InCuSe2 (R-3m) by HSE -> frequency of the lowest Γ-point optical mode (negative values denote imaginary frequencies) 63.30 cm⁻¹
Sr₂Ag₃InSb₄ (#115) by r²SCAN+rVV10 -> real dielectric function ε1(633 nm) 10, imaginary permittivity ε″ at 633 nm 12
La₄Pt₂In₅ (#10) by r²SCAN -> Fermi-level DOS projected onto La 5d orbitals (per eV per La atom) 0.88, Fermi-level DOS projected onto La 4f orbitals (per eV per La atom) 0.10, Fermi-level DOS projected onto Pt 5d orbitals (per eV per Pt atom) 0.13, Fermi-level DOS projected onto In 5s orbitals (per eV per In atom) 0.045, Fermi-level DOS projected onto In 5p orbitals (per eV per In atom) 0.51
Li6Au5Zn (C2/m) by r²SCAN -> intensity reflection coefficient at 450 nm 71 %, intensity reflection coefficient at 550 nm 76 %, intensity reflection coefficient at 633 nm 80 %, intensity reflection coefficient at 650 nm 80 %
In₃AlN₂AsP (#1) by PET-OMat-S (machine-learned potential) -> volume per atom 22.1 Å3/atom
orthorhombic platinum silicide(110) (#62), t_film = 6.1 Å by GAM -> electronic density of states near the Fermi level (within about 0.2 eV) 0.397 states/eV per atom
SrCaTi2O6 (Pmc21) by r²SCAN -> Froehlich coupling parameter of the electron polaron 2.28, electron polaron binding energy Ep 197 meV, effective LO phonon energy ħω_LO 84 meV
Rb₂PtNpO₆ (#139) by HSE -> magnitude of the largest Np magnetic moment within atomic spheres 0.87 μB, magnitude of the largest Pt magnetic moment within atomic spheres 0.74 μB, magnitude of the largest O magnetic moment within atomic spheres 0.36 μB
CdZnTe₂ (#8), Te self-interstitial by r²SCAN+rVV10 with HSE06 band edges -> luminescence band width at 300 K for capture of an electron by the defect with charge +1 0.21 eV
HfTa₂Fe₃ (#123) by r²SCAN -> ρλ figure of merit along the worst transport axis 21.9 ×10⁻¹⁶ Ω m², transport spin polarisation 16 %
CdZn4S4Se (R3m) by GGA-PBEsol -> frequency of the lowest Γ-point optical mode (negative values denote imaginary frequencies) 32.24 cm⁻¹
InAl₃B₂N₆ (#156), external pressure of 10 GPa by PET-MAD-S 1.6 (machine-learned potential) -> volume per atom 9.3 Å3/atom
KCuHfTeSe₂ (#11) by r²SCAN+rVV10 -> electric field gradient Vzz at Te 14.6 ×10²¹ V/m², ηQ(Te) 0.85
SrLa₇Cu₄Sn₄O₂₄ (#6) by r²SCAN -> magnetic moment per atom 0.00 μ_B/atom
C₈H₁₀N₂ (#14) by TASK (remark: doubtful: the result may have an error that comes from the set-up or the analysis) -> me* 1.85 m0
Hf₆RuAl₂ (#189) by r²SCAN -> ħω_p 3.49 eV, root-mean-square Fermi velocity 3.15 ×10⁵ m/s, figure of merit ρ0λ 14.6 ×10⁻¹⁶ Ω m², min. plasma freq. 2.19 eV, maximum plasma frequency 5.19 eV, ρ0λ along the best axis 7.83 ×10⁻¹⁶ Ω m²
MnFeOTe (P21/m), at 300 K by r²SCAN -> third- to second-order force ratio F3/F2 in percent at classical thermal displacements 21, four-phonon share of heat-carrying phonon scattering in per cent 12, tunnelling contribution as a percentage of thermal conductivity 5
CsO₂Cl (#63), biaxially strained by +3% in the (100) plane, cell otherwise fixed by mTASK -> me* 1.25 m0
Ni8BAs2 (C2/m) by r²SCAN -> free-carrier plasma energy without interband screening 3.70 eV, lowest unscreened intraband plasma energy over electric-field directions 2.95 eV, lowest plasmon energy 17.72 eV, negative of the ratio of the real to the imaginary part of the permittivity at 633 nm 0.09, total solar absorptance of an opaque surface 42 %, luminous transmittance T_lum for a 10 nm thin film 26 %
YFeGe2 (Pnma) by r²SCAN -> magnetic moment per atom 0.00 μ_B/atom
HfTiO₄ (hafnium titanate) (#18), absolute temperature 300 K by r²SCAN -> intragrain lattice thermal conductivity along a for a grain size of 100 nm 3.6 W/m·K, lattice thermal conductivity along the b axis within a single 100 nm grain 4.7 W/m·K, κL ∥ c (within one 100 nm grain) 2.3 W/m·K
Nb6VAu (Cmmm) by r²SCAN -> electronic density of states N(EF) with SO coupling 0.88 per eV per atom
Sr₆Y₂Al₄O₁₅ (#5), N atom occupying an O lattice site, lattice site 2a (0 0.5 0), growth environment most favourable for its incorporation by r²SCAN with HSE06 band edges -> E_f(q = 0, EF = E_VBM) 2.19 eV, E_f(q = -1, EF = E_VBM) 4.53 eV
KMgP₃O₉ (#188), H interstitial, optimal growth conditions for forming the defect by r²SCAN with HSE06 band edges -> E_f(q = +1, EF = E_VBM) -1.71 eV, E_f(q = -1, EF = E_VBM) 6.02 eV
Hf₂AsSe₂ (#166) by r²SCAN+rVV10 -> interband contribution to ε2 at 0.5 eV 0.00, interband contribution to ε2 at 0.75 eV 0.27, interband contribution to ε2 at 1 eV 6.1, interband contribution to ε2 at 1.25 eV 9.6, interband contribution to ε2 at 1.5 eV 17, interband contribution to ε2 at 2 eV 5.7
BaLa₂PdO₅ (#127), absolute temperature 300 K by r²SCAN -> phonon frequency below which 50% of the heat is carried 66 cm⁻¹, phonon frequency below which 90% of the heat is carried 292 cm⁻¹
ScMgSn2 (P4/mmm) by r²SCAN -> interband contribution to ε2 at 0.5 eV 72, interband contribution to ε2 at 0.75 eV 53, interband contribution to ε2 at 1 eV 33, interband contribution to ε2 at 1.25 eV 29, interband contribution to ε2 at 1.5 eV 22, interband contribution to ε2 at 2 eV 17
Sc₄CoGa (#15) by r²SCAN -> magnetic moment per atom 0.25 μ_B/atom
TiPt₂ (#63) by OFR2 -> electronic density of states near the Fermi level (within about 0.2 eV) 0.839 states/eV per atom
chalcopyrite magnesium germanium arsenide by rev-vdW-DF2 -> crystallographic density Dx 4.08 g cm⁻³, energy relative to competing phases 20 meV per atom
P6₃/mmc Er (101̄1)/Fm3̄m CdF₂ (111) by r²SCAN+rVV10 -> closest atomic contact across the interface 2.12 Å, interfacial dipole energy -1.34 eV
cubic perovskite SrNbO₃, external pressure of 15 GPa by r²SCAN -> electronic density of states near the Fermi level (within about 0.2 eV) 0.217 states/eV per atom